DFT results

Compound, Space group, Method, Optical absorption per unit volume of a small spherical particle in water between 400 and 700 nm [μm²/μm³], Optical absorption per unit volume of a small spherical particle in water between 700 and 1350 nm [μm²/μm³]
La₂MgZn₄Ga₃, "P4̄m2, tetragonal", r²SCAN, 14, 5.7
V₂Ir₂Pd, "P4/mbm, tetragonal", r²SCAN, 8.0, 3.8
LaIrGeN, "P4/nmm, tetragonal", r²SCAN, 9.5, 4.2
Au2In2Ga, P21/m, r²SCAN, 12, 3.3
YScZnGa, "F4̄3m, cubic", r²SCAN, 13, 3.5
InSnSe, "P3̄m1, trigonal", r2SCAN+rVV10, 7.0, 1.2
Y2ZnGa3, P3m1, r²SCAN, 14, 6.2
Li3Au3Zn2, Immm, r²SCAN, 19, 2.7
Pd7Cu4Au, P-3m1, r²SCAN, 20, 4.4
Cu5Zn8, I-43m, r²SCAN, 11, 2.5
BaAu₄Al, "C2/m, monoclinic", r²SCAN, 22, 5.3
CsCl-type YbPd, -, r²SCAN, 32, 4.3
YScCS, "R3m, rhombohedral", r²SCAN, 12, 3.5
La2RhAgC, P4/mmm, r²SCAN, 24, 6.3
Ag₂GaSn, "P2₁/m, monoclinic", r²SCAN, 12, 2.4
HfPt₂Ag, "P4/mmm, tetragonal", r²SCAN, 11, 6.9
ScZr₃Pd₁₂, "P4/mmm, tetragonal", r²SCAN, 7.4, 1.3
Cu₃HfS₄, "Amm2, orthorhombic", r²SCAN, 10, 10
La₂CeYN₄, "P2/m, monoclinic", r²SCAN, 10, 15
Nb6ZnSn, Cmmm, r²SCAN, 11, 3.5
CaRh₄Ga₂Si, "R3̄m, rhombohedral", r²SCAN, 17, 6.0
La2Pd2Pt4Si, I4/mmm, r²SCAN, 16, 4.9
Y6NiTe5, C2/m, r2SCAN+rVV10, 9.3, 9.2
ZrTa₄Nb, "P3̄m1, trigonal", r²SCAN, 20, 2.9
Mg₃Pd₇Si₄, "C2/m, monoclinic", r²SCAN, 20, 4.7
Ni₃InSnSe₂, "R3̄m, rhombohedral", r²SCAN, 15, 5.8
MgSnN, "C2/m, monoclinic", r2SCAN+rVV10, 37, 6.0
La₂Rh₄PtAs₃, "P4̄m2, tetragonal", r²SCAN, 16, 5.6
Cu₂GeTe₂, "C2/c, monoclinic", r2SCAN+rVV10, 13, 2.0
ε-tantalum nitride, "P6̄2m, hexagonal", r²SCAN, 10, 2.8
La4GePSe2, P2/m, r2SCAN+rVV10, 12, 7.8
Sc5Se5S2, C2/m, r²SCAN, 3.9, 4.5